DFT results

Compound & Symmetry & Case & Theory & Remark & Result \\
\hline
Ca$_{2}$PdIn$_{6}$ & P$\bar{3}$m1 & - & r²SCAN & - & lightness in the CIE L*a*b* color space 84; a* (CIELAB colour) 3; yellowness (b*) 7; colour coordinate C* (CIELAB) 7 \\
chalcocyanite (CuSO$_{4}$) & - & - & HSE06 & - & computed band-gap energy 3.82 eV \\
Ca(AsF$_{6}$)F & P$\bar{1}$ & - & r²SCAN & - & static dielectric constant ε$_{0}$ 5.9 \\
Sc$_{6}$Ge$_{2}$SbTe$_{3}$ & C2/m & - & r²SCAN & - & elastic modulus c$_{11}$ 145 GPa; elastic modulus c$_{12}$ 29.1 GPa; elastic modulus c$_{13}$ 33.7 GPa; elastic modulus c$_{22}$ 130 GPa; elastic modulus c$_{23}$ 55.5 GPa; elastic modulus c$_{33}$ 123 GPa \\
CdBe$_{2}$Te$_{3}$ & Cc & - & strained cells' stresses (r²SCAN) & - & longitudinal modulus used as AMSET input 89 GPa \\
LaAuZn$_{2}$ & R3m & - & MACE-MPA-0 (machine-learned potential) & without LO-TO splitting & ω$_{max}$(Γ) 158 1/cm \\
GdPdCd & P$\bar{6}$2m & - & r²SCAN & - & wavelength of the reflectance dip 420 nm; dip reflectance 41 % \\
Li$_{2}$CrCl$_{4}$ & C2/m & - & r²SCAN+U & - & m$_{h}$* at 24° from [10$\bar{1}$] 4.1 m0; m*$_{h}$,b 8.1 m0; m$_{h}$* at 13° from [101] 19 m0 \\
Cs2AcIO6 & R-3m & - & r²SCAN & - & computed lowest direct bandgap 2.97 eV; computed band gap with SOC 2.99 eV \\
Ga$_{4}$SnO$_{7}$ & Pmn2$_{1}$ & - & r²SCAN & signs depend on the cell's orientation & clamped-ion electro-optic coefficient r$_{42}$ -0.36 pm/V; clamped-ion electro-optic coefficient r$_{51}$ -0.47 pm/V; clamped-ion electro-optic coefficient r$_{13}$ -0.44 pm/V; clamped-ion electro-optic coefficient r$_{23}$ -0.35 pm/V; clamped-ion electro-optic coefficient r$_{33}$ 0.65 pm/V \\
MnSn & P6/mmm & double counting: fixed, bands: pbesol, kelvin: 600 & PBEsol+DMFT at 600 K with a fixed double counting, paramagnetic & - & paramagnetic DMFT band gap 0.0 eV; long-time local moment from DMFT 2.84 μB; largest single-axis instantaneous local moment from dynamical mean-field theory 3.18 μB \\
SiP & P$\bar{3}$m1 & carriers: holes & full matrix elements in PBEsol, on HSE06's bands & - & μ$_{p}$ (full-matrix-element calculation) 75 cm² V⁻¹ s⁻¹ \\